Computed values

Within r2SCAN, Hf3C2Sb in P63/mmc is found to have a net moment of 0.00 μB per formula unit.

needle-like SrHfSe3 in Pnma was studied in r2SCANh, where its net magnetic moment equals 0.00 μB per formula unit.

Li2CeNpSe4 in P2/m was studied in r2SCAN, where its magnetic moment equals 5.00 μB per formula unit.

Within r2SCAN+rVV10, Mn2ZnAs2 in P42/nmc is found to have a magnetic moment of 0.00 μB/formula unit.

Within r2SCAN, Co2Al2Cr7S16 in R3m is found to have a net magnetic moment of 0.00 μB per formula unit.

TaFe2 in P63/mmc was studied in revPBE, where its total magnetic moment equals 0.9 μB per formula unit.

SrBe(CN2)2 in I4/mcm was studied in r2SCANh, where its net moment per formula unit equals 0.00 μB.

Zr2MnAl3 in R-3m was studied in r2SCAN, where its total spin moment equals 0.00 μB per formula unit.

Within LDA, YZn3Co2 in Cmmm (remark: another spin order may be lower) is found to have a total magnetic moment of 1.69 μB per formula unit.

Mg3Si(BO3)2(CO3)2 in R-3 was studied in r2SCAN+rVV10, where its total spin moment equals 0.00 μB per formula unit.

CrMn2Ni in Fm-3m was studied in PBEsol+SOC (remark: doubtful; another spin order may be lower), where its magnetic moment equals 4.60 μB/formula unit.

LaMn2SiN in Cmcm was studied in r2SCAN (remark: not the ground state), where its total magnetic moment per formula unit equals 4.36 μB.